Simulation summary

[r2SCAN shifted to the HSE06 gap] PaCaLi2F8 in I-4: long-wavelength limit of the optical refractive index n_∞ = 1.48, electronic part of the relative permittivity (ε_el) = 2.20, refractive index n (λ = 589 nm) = 1.49, static electronic birefringence = 0.021, birefringence value (Δn) at λ = 589 nm = 0.022, Abbe value = 88
[r2SCAN] SrO2 in C2/c, sheared by +1.5% between the [010] and [001] axes (remark: doubtful: the differences between the cells may be largely numerical noise or rounding): electron band mass = 1.05 m_0
[r2SCAN+rVV10] Bi2AgSr in P4/nmm: Im ε_inter at ħω = 0.5 eV = 111, Im ε_inter at ħω = 0.75 eV = 51, Im ε_inter at ħω = 1 eV = 19, Im ε_inter at ħω = 1.25 eV = 7.9, Im ε_inter at ħω = 1.5 eV = 4.8, Im ε_inter at ħω = 2 eV = 3.0
[r2SCAN] Al4Au4Y3 in Immm: intraband plasma frequency = 4.14 eV, Fermi velocity v_F (rms) = 5.12 ×10⁵ m/s, resistivity–mean free path product (ρλ) = 15.5 ×10⁻¹⁶ Ω m², lowest Drude plasma frequency = 3.27 eV, ħω_p (max) = 5.18 eV, electrical resistivity times electron mean free path (ρ·λ) for transport along the best axis = 9.46 ×10⁻¹⁶ Ω m²
[HSE06] Gd2Cl5 in P21/m: calculated bandgap energy = 1.36 eV
[r2SCAN+rVV10] U2ScK3Se6 in C2/m: Se 4p orbital occupancy per atom = 4.8, normalized first moment of the occupied Se 4p projected density of states about the VBM = -3.44 eV
[r2SCAN] Al2Rh6B in Fm-3m: L* = 85, colour parameter a* = -3, b* value = 6, metric chroma C*_ab = 7
[r2SCAN + SOC] Mg9Si5 in P6_3/m (remark: The undoped crystal's own electrons and holes change the coefficient by 10 μV/K or more up to 10¹⁹ per cm³ at 300 K, up to 10¹⁹ at 600 K and up to 10²⁰ at 900 K, and the second set's often at heavier doping and lower temperature too. Those values, of which some even have their sign reversed, hang on the gap, and on giving electrons and holes the same relaxation time. r2SCAN usually makes a gap too narrow. HSE06 gives these bands a gap of 0.17 eV): S (undoped, 300 K) = -40 uV/K, S (undoped, 600 K) = -42 uV/K, S (undoped, 900 K) = -24 uV/K
[rVV10] InSbS3 in C2/m (remark: without LO-TO splitting): top zone-centre optical mode = 296 cm-1
[r2SCAN] GaPd6Sc in Cmmm: elastic tensor component C11 = 182 GPa, elastic tensor component C12 = 157 GPa, elastic tensor component C13 = 172 GPa, elastic tensor component C22 = 194 GPa, elastic tensor component C23 = 127 GPa, elastic tensor component C33 = 199 GPa
[r2SCAN+rVV10] C5H11CoNO7S in P2_1: valence band edge splitting ΔE_v between spin channels = 0.37 eV, opposite-spin conduction band edge above the CBM = 1.29 eV
[r2SCAN] PtNb4 in C2/m: reflectivity at 450 nm = 59 %, reflectivity at 550 nm = 64 %, reflectivity at 633 nm = 67 %, reflectivity at 650 nm = 67 %